First-principles data

Mg₃ZnSi₄O₁₂ (space group C2) was studied in DFT (r2SCAN), where its unit cell volume (40 atoms) equals 556.7 Å³. B2 NiTi (space group Pm-3m) was studied in DFT (PBEsol), where its unit cell volume equals 26.16 Å³ and its number of formula units Z equals 1. β-NaFeO2-type LiGaSe₂ was studied in DFT-LDA, where its unit cell volume equals 354.4 Å³ and its number of formula units Z equals 4. Within r2SCAN+D3(BJ), WMo2S4Te2 (space group Cm) is found to have a unit cell volume of 368.5 Å³ and a number of formula units Z of 2. NbPd3 (space group Fmmm) was studied in r2SCAN+SOC, where its unit cell volume equals 244.3 Å³ and its number of formula units Z equals 4. La5Ir2 (space group C2/c) was studied in DFT (r2SCAN), where its unit cell volume (Z = 4) equals 857.6 Å³. Within vdW-DF-cx, ScSe₃ (space group P2₁/m) is found to have a unit cell volume of 181.0 Å³ and a number of formula units Z of 2. NaLiSiH₆ (space group F4̄3m) was studied in DFT (r2SCAN), where its unit cell volume equals 339.5 Å³, its number of atoms in the cell equals 36 and its volume per atom equals 9.430 Å³.